DFT results

r2SCAN predicts that a silicon atom occupying a hafnium lattice site next to an oxygen self-interstitial in hafnium dioxide (space group Pca21) has a pair binding energy for Si_Hf^+ + O_i^0 → (Si_Hf–O_i)^+ (positive = bound) of 1.10 eV, a pair binding energy for Si_Hf^0 + O_i^0 → (Si_Hf–O_i)^0 (positive = bound) of 0.86 eV and a pair binding energy for Si_Hf^0 + O_i^2- → (Si_Hf–O_i)^2- (positive = bound) of 1.04 eV.